crystal, symmetry, system, functional, remark, result
SnSbO2Cl, I4mm, -, ensemble Monte Carlo (on r2SCAN's valleys corrected by HSE06), -, percentage fall in electron velocity from its maximum on doubling the field 27 %; peak electron drift velocity 1.55 10⁷ cm/s; field E at which electron vd reaches 90% of v_max 220 kV/cm; electron drift mobility in the field direction from Monte Carlo simulation 120 cm2/V·s; threshold field Eth for peak electron velocity 310 kV/cm; electron ⟨E⟩ at 100 kV/cm 0.055 eV
N2TeS2, C2/m, -, r2SCAN+rVV10 and r2SCAN, -, electron Fröhlich coupling constant 2.17; polaron binding energy for electrons 49 meV; conduction-band polaron mass 0.42 m0; effective LO phonon energy ħω_LO 26 meV
triclinic Mg2MnMoO6, "P1, No. 1", -, r2SCAN+U, -, 3d-projected electron count per Mn site in the occupied bands 4.9; occupied Mn 3d band center relative to the valence band maximum -4.19 eV; 4d-projected electron count per Mo site in the occupied bands 3.5; occupied Mo 4d band center relative to the valence band maximum -5.19 eV; 2p-projected electron count per O site in the occupied bands 5.1; occupied O 2p band center relative to the valence band maximum -4.02 eV
rhombohedral RbIn3Cr2O8(OH)6, "R-3m, No. 166", electron transport, r2SCAN with spin–orbit coupling, "The electrons are so heavy that they may hop rather than move in bands, which the calculation assumes", maximum power factor per unit relaxation time (PF/τ) at 300 K 9.8 ×10¹⁰ W/(m K² s); maximum power factor per unit relaxation time (PF/τ) at 600 K 9.6 ×10¹⁰ W/(m K² s); maximum power factor per unit relaxation time (PF/τ) at 900 K 8.1 ×10¹⁰ W/(m K² s)
cubic Sr8Rh5, "Pm-3m, No. 221", -, r2SCAN, -, interband contribution to ε2 at 3 eV 7.6; interband contribution to ε2 at 5 eV 2.9
tetragonal V2Ru3Zn, "P4/mmm, No. 123", "neutral missing zinc atom, at the Zn-rich extreme", r2SCAN, -, formation energy before geometry optimization 2.28 eV
α-quartz silica, -, defect pair of a germanium atom occupying a silicon lattice site and a hafnium atom occupying a silicon lattice site, r2SCAN, -, Eb (positive if bound) for Ge_Si× + Hf_Si× -> (Ge_Si-Hf_Si)× -0.05 eV
orthorhombic iron diantimonide (FeSb2), "Pnnm, No. 58", (101) facet, r2SCAN, -, electron work function 4.68 eV
CaBe2N2, I4/mcm, at 300 K, r2SCAN, -, upper cut-off frequency enclosing 50% of the integrated spectral thermal conductivity κ(ω) 226 cm-1; upper cut-off frequency enclosing 90% of the integrated spectral thermal conductivity κ(ω) 583 cm-1
monoclinic Li2UPuBr8, "P2/m, No. 10", -, r2SCAN+U, -, computed lowest direct bandgap 0.40 eV
cubic NaCl(110) grown on rhombohedral Ga2O3(01-12), -, -, r2SCAN+rVV10, -, ideal work of separation (W_sep) 0.665 J/m2; shortest interfacial contact distance 2.16 Å; interface dipole Δ -0.991 eV
orthorhombic Na2AuBi, "Cmcm, No. 63", -, r2SCAN+rVV10, -, mean atoms-in-molecules (AIM) charge on Na 0.81 e; mean atoms-in-molecules (AIM) charge on Au -0.70 e; mean atoms-in-molecules (AIM) charge on Bi -0.91 e
rhombohedral BaTa2O3(AsO4)2, "R-3m, No. 166", -, r2SCAN shifted to the HSE06 gap, -, ordinary refractive index at 589 nm 1.89; refractive index along the c axis at 589 nm 1.87
orthorhombic Mg3Au2In, "Pmc21, No. 26", -, PET-MAD-S 1.6 (machine-learned potential), -, bulk modulus K 65 GPa
trigonal Cr2Zn9Ga3, "P-3m1, No. 164", -, r2SCAN, -, 4p-projected electron count per Ga site in the occupied bands 2.6; normalized first moment of the occupied Ga 4p projected density of states about EF -4.11 eV
Zn3BeTe4, I-42m, "Be vacancy, in the growth that favours it most", r2SCAN+rVV10 with HSE06 band edges, -, formation energy E_f of the defect with charge +2 for a Fermi level at the top of the valence band 2.22 eV; formation energy E_f of the defect with charge 0 for a Fermi level at the top of the valence band 1.83 eV; formation energy E_f of the defect with charge -1 for a Fermi level at the top of the valence band 2.02 eV; formation energy E_f of the defect with charge -2 for a Fermi level at the top of the valence band 2.60 eV
orthorhombic EuAl2Se4, "Cccm, No. 66", 300 K, r2SCAN+rVV10, -, median free path of the heat carriers 17 nm; median phonon group velocity (heat-carrying modes) 1.9 km s⁻¹; median phonon lifetime (heat-carrying modes) 9.1 ps
monoclinic Li3CeBi2Se6, "C2/m, No. 12", -, r2SCAN, -, E_f -1.19 eV per atom
orthorhombic ordered Nb2Te0.5Se0.5, "Imma, No. 74", -, LDA, -, E_f -0.43 eV per atom
triclinic C24H24N10O2Pd, "P-1, No. 2", -, r2SCAN+rVV10, -, Vzz(O) -12.8 ×10²¹ V/m²; asymmetry parameter of the electric field gradient at O 0.83; O quadrupolar coupling magnitude 7.90 MHz; highest-frequency O NQR line 2.15 MHz
orthorhombic Sc3Zr2Ni5Sn5(051), "Imm2, No. 44", spin polarization neglected, r2SCAN, -, E_surf 1.60 J/m2
orthorhombic Hf3Nb3Ru10B4, "Amm2, No. 38", -, r2SCAN, -, plasma frequency ωp 2.22 eV; rms electron group velocity at EF 3.48 ×10⁵ m/s; λ × ρ0 36.2 ×10⁻¹⁶ Ω m²; lowest free-carrier plasma energy 1.86 eV; largest principal value of ωp 2.78 eV; ρλ product along the best axis 22.1 ×10⁻¹⁶ Ω m²
orthorhombic AlBNP, "Pmc21, No. 26", "biaxial ε∥ = +1.5%, (100) plane", HSE06, -, computed band gap 1.55 eV
orthorhombic CoPt(100), "Pmma, No. 51", "outermost layer CoPt, subsurface CoPt", r2SCAN, -, average surface stress (fxx + fyy)/2 (positive in tension) 3.3 N/m